Calculations on Mg2Hg3Se3Te2 (space group R3m) (+1.5% biaxial strain in the (0001) plane) with PBEsol yield an elastic strain energy of 3.191 meV per atom and a ⟨σ<sub>∥</sub>⟩ (tension positive) of 1.122 GPa.

With r2SCAN+U shifted to the HSE06 gap, we obtain for FrNiCoF6 (space group Imma) a zero-frequency electronic refractive index of 1.64, a high-frequency dielectric constant of 2.70, a real part of the complex refractive index at 589 nm of 1.70, an optical birefringence (λ → ∞) of 0.062, a birefringence value (Δn) at λ = 589 nm of 0.089 and a threshold energy for direct absorption of 1 per micrometer of 2.51 eV.

Calculations on the (001) surface of HfFeP (space group Pnma) (outermost layer Fe, subsurface P) with r2SCAN yield a shift of the outer Fe atoms toward the vacuum, relative to the slab midplane of -0.08 Å.

Calculations on PdP<sub>2</sub>O<sub>6</sub> (space group Pmna) with r2SCAN yield an ε<sub>s</sub> of 4.8.

Calculations on the (101) surface of In3SbS6 (space group P21/m) (ending in half a plane of Sb over 3 S, from the bulk band edges) with r2SCAN+rVV10 yield a surface IP of 5.83 eV.

Calculations on C16H17NO4 (space group P21) with r2SCAN+rVV10 yield an average Bader volume per C atom of 9.3 Å^3, an average Bader volume per H atom of 6.0 Å^3, an average Bader volume per O atom of 15.8 Å^3 and an average Bader volume per N atom of 12.9 Å^3.

Calculations on Nd2CoPtO6 (space group P21/c) (at 600 K) with r2SCAN+U yield a third-order force as a percentage of the second-order force for classical thermal displacements of 23, a four-phonon percentage of the total scattering rate of heat-carrying phonons of 9 and a wave-like tunneling share of κ<sub>L</sub> in percent of 18.

With r2SCAN, we obtain for SrLaAgSi3 (space group Fmmm) an average Bader volume per Sr atom of 18.9 Å^3, an average Bader volume per La atom of 23.9 Å^3, an average Bader volume per Ag atom of 24.3 Å^3 and an average Bader volume per Si atom of 24.1 Å^3.

Calculations on Sc<sub>5</sub>Co<sub>2</sub>In<sub>2</sub>Ga (space group P4/mbm) with r2SCAN yield a per-atom electron population of the occupied Sc(3d) states of 1.9, an occupied Sc 3d band center relative to the Fermi level of -1.69 eV, a per-atom electron population of the occupied Co(3d) states of 8.0, an occupied Co 3d band center relative to the Fermi level of -1.78 eV, a per-atom electron population of the occupied In(5s) states of 1.2 and an occupied In 5s band center relative to the Fermi level of -5.82 eV.

Calculations on Si migration by the vacancy mechanism in ZrO2 (monoclinic, on Zr's site, paired with a vacancy of Zr, charge -4) with RPA+ on HSE06's orbitals (remark: In earlier runs, with structures that HSE06 relaxed itself, its barrier was 4.60 eV, so r2SCAN's may not suit this or the later methods; this method missed its lab check) yield a migration energy within the (0 1 -1) plane of 4.68 eV.

With r2SCAN+rVV10, we obtain for C<sub>9</sub>H<sub>12</sub>INO<sub>3</sub> (space group P2<sub>1</sub>) a V/N of 10.1 A^3/atom.

With r2SCAN+rVV10, we obtain for glassy Zn<sub>29.3</sub>Ga<sub>7.5</sub>Ge<sub>7.5</sub>O<sub>55.7</sub> (remark: a learned potential made the glass) a mass per unit volume of 5.33 g cm⁻³.

Calculations on Cs2MgTiTe4 (space group I-42m) with PBEsol yield an electron effective mass m* of 1.05 m0.

With HSE06, we obtain for Li3NpV2S6 (space group C2/m) a theoretical smallest valence-to-conduction band separation at the same k-point of 1.41 eV.

Calculations on the (10-2) surface of In<sub>2</sub>O(PO<sub>4</sub>) (space group P-1) (outermost layer O, subsurface O and O) with r2SCAN yield an E − E<sub>VBM</sub> of occupied surface states of 0.11 eV, an offset of the empty surface band minimum below the bulk CBM of 0.35 eV and a mean of the two principal surface stresses (tension positive) of 2.2 N/m.

Calculations on Cu3Zn5 (space group Cmmm) with r2SCAN yield a per-atom electron population of the occupied Cu(3d) states of 9.8, an occupied Cu 3d band center relative to the Fermi level of -3.51 eV, a per-atom electron population of the occupied Zn(3d) states of 10 and an occupied Zn 3d band center relative to the Fermi level of -7.94 eV.